Simulation summary

[r²SCAN] SmPS (Pnma): unit-cell volume = 508.3 Å³, number of atoms in the cell = 24
[r²SCAN] Nb₆MoRu₅ (Immm): cell volume = 381.4 Å³, number of formula units Z = 2
[GGA-PBE] NdCrS3 (Pnma): unit cell volume (20 atoms) = 380.8 Å³
[Buckingham (force field)] TiO₂ (P3₁21): conventional cell volume (9 atoms) = 192.6 Å³, volume per atom = 21.40 Å³